Simulation summary

Crystal & Symmetry & Theory & Remark & Result \\
\hline
γ-Er$_{2}$Si$_{2}$O$_{7}$ & - & r²SCAN & 4f moments left out & magnetic moment 0.00 μB per formula unit \\
Mn3CuP2O9 & P-1 & PBE+U & - & net moment 0.01 μB/formula unit \\
KCu$_{4}$P$_{3}$O$_{12}$ & P$\bar{1}$, #2 & r²SCAN & - & total magnetic moment 0.00 μB/formula unit \\
NaGdCu2F8 & I422 & r²SCAN & the magnetic order is undecided & total magnetic moment 5.00 μB per formula unit \\
CrB-type AlHf & Cmcm, #63 & PBEsol & - & magnetic moment per formula unit 0.00 μB \\
AlMg$_{3}$ & Pm$\bar{3}$m, #221 & r²SCAN & - & magnetic moment per formula unit 0.00 μB \\
CuYAs$_{2}$ & I4/mmm, #139 & r²SCAN & - & net magnetisation per formula unit 0.00 Bohr magnetons \\
AlInCu$_{2}$Co$_{2}$ & P$\bar{6}$m2, #187 & LDA & another spin order may be lower & net moment per formula unit 1.68 μB \\
MnMo & Fd$\bar{3}$m, #227 & r²SCAN & - & total magnetic moment 0.00 μB per formula unit \\
OsIr$_{5}$La$_{12}$O$_{36}$ & P$\bar{1}$, #2 & r²SCAN & - & magnetic moment 1.00 μB/formula unit \\
AuSrSi & P$\bar{6}$m2, #187 & r²SCAN & - & magnetic moment 0.00 μB/formula unit \\
PtVS$_{4}$ & P2/m, #10 & PBE+D3(BJ) & another spin order may be lower & net magnetisation per formula unit 1.08 Bohr magnetons \\